ZnMnFe$_{4}$O$_{8}$ (F$\bar{4}$3m) (at 300 K) was studied in r²SCAN+U, where its lattice contribution to the thermal conductivity equals 18 W/m·K, its isotopically pure lattice thermal conductivity equals 18 W/m·K, its lattice thermal conductivity κ$_{L}$ for 100 nm grains equals 7.9 W/m·K, its phonon thermal diffusivity D$_{ph}$ equals 6.1 mm²/s, its C$_{V}$/V equals 2.96 MJ/(m³ K) and its heat-capacity-weighted anharmonic phonon linewidth as a percentage of frequency equals 1.8.

Sc$_{3}$Ti (P6$_{3}$/mmc) was studied in DFT (r2SCAN), where its ω$_{p}$ equals 2.54 eV, its rms electron group velocity at E$_{F}$ equals 2.16 ×10⁵ m/s, its λ × ρ$_{0}$ equals 17.1 ×10⁻¹⁶ Ω m², its lowest plasma frequency ω$_{p}$ equals 1.97 eV, its plasma frequency along the direction where it is highest equals 3.40 eV and its ρλ product along the best axis equals 9.83 ×10⁻¹⁶ Ω m².

Within r²SCAN+DMFT at 600 K with a fixed double counting, NiPd$_{6}$Sb (P4/nmm) (double counting: fixed, bands: r2scan, kelvin: 600) is found to have a magnetic-ion share of the DMFT DOS at the gap edge where that share is smaller (0 if gapless or if a wide band sets the gap) of 0.00 %.

K$_{2}$S (Fm$\bar{3}$m) was studied in hybrid DFT (HSE06), where its calculated min. direct gap equals 3.47 eV.

ScTi$_{2}$NbN$_{4}$ (P2/m) was studied in DFT (r2SCAN), where its NN Ti–N separation equals 2.13 Å, its NN Nb–N separation equals 2.20 Å and its NN Sc–N separation equals 2.20 Å.

Sc$_{3}$PtCu$_{2}$In$_{3}$ (P$\bar{6}$2m) was studied in DFT (r2SCAN), where its wavelength of the reflectance dip equals 410 nm and its reflectance at the local minimum of the reflection spectrum equals 39 %.

Within r²SCAN+rVV10 shifted to the HSE06 gap, KAg$_{3}$HfS$_{4}$ (P$\bar{4}$3m) is found to have an α$_{direct}$ at λ = 589 nm of 0.00 per μm and an ideal solar cell efficiency η (thickness L = 0.5 μm, direct absorption) of 2.3 %.

Holes in orthorhombic perovskite NaZnF$_{3}$ was studied in r²SCAN with spin–orbit coupling, where its 300 K Seebeck coefficient when doped to 1e+18 carriers per cubic centimeter equals 746 μV K⁻¹, its 300 K Seebeck coefficient when doped to 1e+19 carriers per cubic centimeter equals 547 μV K⁻¹, its 300 K Seebeck coefficient when doped to 1e+20 carriers per cubic centimeter equals 350 μV K⁻¹ and its 300 K Seebeck coefficient when doped to 1e+21 carriers per cubic centimeter equals 158 μV K⁻¹.

Within optPBE-vdW, Cu3AsS4 (P-43m) is found to have a DOS near E$_{F}$ (about ±0.4 eV) of 0.399 states/eV per atom.

amorphous Co68Ga19Zr13 was studied in DFT (r2SCAN) (remark: a learned potential made the glass), where its density equals 8.347 g/cm^3 and its ΔE$_{f}$ equals -0.082 eV/atom.

Within DFT (PBEsol), Sr$_{3}$SnSe (Pm$\bar{3}$m) is found to have a Voigt–Reuss–Hill shear modulus of 19.50 GPa, a VRH Young's modulus of 48.24 GPa, a C$_{11}$ of 82.95 GPa, a C$_{12}$ of 4.42 GPa, a C$_{44}$ of 11.70 GPa and a polycrystalline Poisson's ratio ν (Hill average) of 0.237.

Mn$_{2}$Hg$_{2}$S$_{3}$Te (Pmmm) was studied in SevenNet-l3i5 (machine-learned potential) (remark: not the ground state), where its lowest zone-center optical phonon frequency (negative if imaginary) equals -131.4 cm^-1.

Within hybrid DFT (HSE06), holes in NdZnAsO (P4/nmm) is found to have a 300 K Seebeck coefficient when doped to 1e+18 carriers per cubic centimeter of 575 μV K⁻¹, a 300 K Seebeck coefficient when doped to 1e+19 carriers per cubic centimeter of 378 μV K⁻¹, a 300 K Seebeck coefficient when doped to 1e+20 carriers per cubic centimeter of 189 μV K⁻¹ and a 300 K Seebeck coefficient when doped to 1e+21 carriers per cubic centimeter of 47 μV K⁻¹.

Within r²SCAN+rVV10, Sr$_{2}$CaUS$_{6}$ (P2$_{1}$/c) is found to have a number of electrons in occupied 6d states per U atom of 3.0, a number of electrons in occupied 5f states per U atom of 2.8, an occupied U 5f band centre relative to the VBM of -1.09 eV, a number of electrons in occupied 3p states per S atom of 4.8 and an occupied S 3p band centre relative to the VBM of -1.48 eV.

C4H4AgN3O2 (Pca21) was studied in r²SCAN+rVV10 shifted to the HSE06 gap, where its refractive index n$_{a}$ at 589 nm equals 1.65, its index of refraction along b at a wavelength of 589 nm equals 1.88 and its index of refraction along c at a wavelength of 589 nm equals 1.79.

fluorite-type TiH$_{2}$ was studied in BEEF-vdW, where its E$_{form}$ equals -0.39 eV/atom. As measured, TiH2 (Fm-3m) has a formation enthalpy of -144 kJ/mol (cubic, 298 K).

Within hybrid DFT (HSE06), SbF$_{5}$ (I4/m) is found to have a calculated energy band gap of 6.25 eV.

Within hybrid DFT (HSE06), O on As's site in Ga7AlAs8 (F-43m) (site 16e at 0.38 0.38 0.38) is found to have a zero-phonon line for hole capture in charge state 0 of 0.77 eV, a reorganisation energy λ for hole capture by a centre of charge 0 of 0.08 eV, an emission peak energy for radiative hole capture in charge state 0 of 0.69 eV and an emission FWHM at 300 K for hole capture in charge state 0 of 0.15 eV.

Rb$_{2}$TcBrCl$_{5}$ (I4mm) was studied in r²SCAN+rVV10, where its rubidium electric field gradient (V$_{zz}$) equals -0.53 ×10²¹ V/m², its asymmetry parameter η of the Rb EFG tensor equals 0.14, its magnitude of the Rb quadrupole coupling constant equals 1.70 MHz, its highest NQR transition frequency for Rb equals 0.853 MHz, its technetium electric field gradient (V$_{zz}$) equals 1.20 ×10²¹ V/m² and its asymmetry parameter η of the Tc EFG tensor equals 0.00.

Li$_{3}$IrH$_{4}$ (Cmcm) was studied in r²SCAN shifted to the HSE06 gap, where its electronic dielectric constant equals 18.0, its long-wavelength Δn equals 4.423, its birefringence Δn at 589 nm equals 2.033, its photon energy hν at the 1 per micron onset of direct absorption equals 0.71 eV and its calculated offset of the absorption onset above the band gap equals 0.07 eV.

Within r²SCAN+rVV10 with HSE06 band edges, Ce$_{\mathrm{Tl}}$ in Tl$_{3}$VSe$_{4}$ (I$\bar{4}$3m) is found to have a trap level E$_{t}$ − E$_{v}$ (0/−) of 1.63 eV and a trap depth E$_{c}$ − E$_{t}$ (0/−) of 0.68 eV.

GeSiO$_{4}$ (Cmmm) (+2% biaxial strain in the (001) plane) was studied in PET-MAD-S 1.6 (machine-learned potential), where its energy relative to the unstrained structure equals 8.881 meV/atom and its half-trace of the in-plane stress tensor (compression negative) equals 7.910 GPa.

K$_{4}$Tl$_{3}$Br$_{8}$ (C2/m) was studied in r²SCAN+rVV10, where its calculated energy band gap equals 0.00 eV.

CsScGeBr$_{6}$ (P312) was studied in r²SCAN+rVV10, where its average Bader volume of Cs equals 39.5 Å³, its average Bader volume of Sc equals 10.4 Å³, its average Bader volume of Ge equals 17.2 Å³ and its average Bader volume of Br equals 39.5 Å³.